Simulation summary

[r²SCAN+rVV10] TiO2 (112) [I41/amd] covered by cubic NdPt2 (100) (remark: this method failed a lab check: work of separation): interface separation energy = 1.91 J/m^2
[r²SCAN+rVV10] tetragonal CuInTe2 (001) covered by cubic TiN (100) (remark: this method failed a lab check: work of separation): interface separation energy = 0.768 J/m^2
[r²SCAN+rVV10] cubic Ti2C (100) covered by cubic Al (100): interface separation energy = 2.85 J/m^2, minimum distance across the interface d_min = 2.04 Å, interfacial contact potential = 0.542 eV
[r²SCAN+rVV10] cubic GaAs (110) covered by cubic NaF (100): interface separation energy = 0.230 J/m^2, minimum distance across the interface d_min = 2.03 Å, potential step due to the interface dipole = -1.80 eV
[r²SCAN+rVV10] cubic ErAuSn (100) covered by cubic PbS (100): interface separation energy = 0.78 J/m^2, minimum distance across the interface d_min = 2.60 Å
[r²SCAN+rVV10] orthorhombic CaPtO3 (110) covered by cubic FeNi3 (110) (remark: this method failed a lab check: work of separation): interface separation energy = 3.38 J/m^2
[r²SCAN+rVV10] tetragonal CdAs2 (100) covered by hexagonal Cd (0001) (remark: this method failed a lab check: work of separation): interface separation energy = 0.686 J/m^2
[r²SCAN+rVV10] tetragonal LiOH (001) covered by tetragonal Ta2B (001) (remark: this method failed a lab check: work of separation): interface separation energy = 0.525 J/m^2